DFT results

| Crystal | Symmetry | Case | Method | Remark | Computed VBM–CBM gap [eV] | observed |
|---|---|---|---|---|---|---|
| Sr₂N(112̄0) surface | R3̄m, rhombohedral | 9.5 Å film | GGA-PBEsol | - | 0.0 | - |
| TiWO₄ | Cmmm, orthorhombic | +3% uniaxial strain along [010] | PBE+rVV10L | - | 0.0 | - |
| Rb2Te2 | P-62m | - | HSE | - | 1.2 | - |
| GaCd₃Sb₃ | Pnma, orthorhombic | - | r2SCAN+rVV10 | - | 0.0 | - |
| Ca₂N | R3̄m, rhombohedral | +1.5% biaxial strain in the (0001) plane, other dimensions held | GGA-PBEsol | - | 0.0 | - |
| perovskite SnBaO₃ | - | at 20 GPa | GW (G0W0@PBE) | - | 3.9 | SnBaO3 (perovskite, Pm-3m) at ambient pressure: band gap = 3.1 eV |
| RhAlCu₂O₄ | R3̄m, rhombohedral | - | HSE | - | 2.8 | - |
| ellisite (Tl₃AsS₃) | - | - | HSEsol | - | 1.6 | - |
| MgSnAs2 | R3m | - | SCAN | - | 0.0 | - |
| MgZnGe2O6 | R3 | - | HSE | - | 5.1 | - |
| Sn₂HfSeS₅ | P3m1, trigonal | - | HSE | - | 1.3 | - |
| AgIO₄ | I4₁/a, tetragonal | - | r2SCAN+rVV10 | - | 0.3 | band gap = 1.69 eV (direct) |
| CdPbOCl₂ | P2₁/m, monoclinic | - | HSE | - | 3.9 | - |
| ordered InSe₀.₅S₀.₅ | Pmma, orthorhombic | - | HSE | - | 0.5 | - |
| chalcopyrite-type SnZnSb₂ | - | - | HSE | - | 0.5 | band gap = 0.4 eV (chalcopyrite, 298 K) |
| TaCaNaSe₂S₂ | Pnma, orthorhombic | - | HSE | - | 3.1 | - |
| B2 CsCl | - | - | DD-r2SCANH with spin-orbit coupling | - | 8.4 | band gap = 8.3 eV |
| Na3Cl2Br | I4/mmm | - | r2SCAN+D3(BJ) | - | 5.5 | - |
| K4HgP2 | R-3m | - | G0W0 with spin-orbit coupling | - | 2.1 | - |
| AlBNP | P3m1, trigonal | at 8 GPa | HSE | - | 2.0 | - |
| Sb₂Se₂ICl | Pmn2₁, orthorhombic | - | HSE | - | 1.9 | - |
| CuLiO₂ | C2/m, monoclinic | - | HSE | - | 2.4 | - |
| AuK₃O | Pm3̄m, cubic | - | HSE | - | 1.4 | - |
| PbBaPI | Pmm2, orthorhombic | on the lattice of BaPbAsI | AM05 | doubtful: the gap is so narrow that the bands may be crossed or inverted | 0.0 | - |
| AuCeSb₂ | P4/nmm, tetragonal | - | r²SCAN | - | 0.0 | band gap = 0 eV (a metal, no gap) |
| CuBa₂F₆ | Cmce, orthorhombic | - | HSE | - | 4.6 | - |
| KO₃Br | R3m, rhombohedral | +3.6% biaxial strain in the (0001) plane | HSE | doubtful: the step to a band edge, which was taken from another method's bands, may not hold here | 5.3 | - |
| AuScGe | P6₃mc, hexagonal | - | optB86b-vdW | - | 0.0 | - |
| MgCs₂GeCl₆ | Fm3̄m, cubic | - | r2SCAN+rVV10 | - | 3.5 | - |
| YB₂ | P6/mmm, hexagonal | on the lattice of ScB2 | r²SCAN | - | 0.0 | unstrained YB2 (phase not stated): band gap = 0 eV (metallic, no gap) |
| zinc-blende AlAs | F-43m | - | GW (G0W0@PBE) | - | 2.1 | band gap = 2.2 eV (298 K) |
| NaNCO | R3m, rhombohedral | - | GGA-PBE | - | 4.4 | - |